Simulation summary

Crystal, Space group, Theory, States at Fermi level with spin-orbit coupling [per eV per atom], Cohesive energy with spin-orbit coupling [eV/atom]
Ti4WC5, "R-3m, rhombohedral", r²SCAN, 0.20, 7.22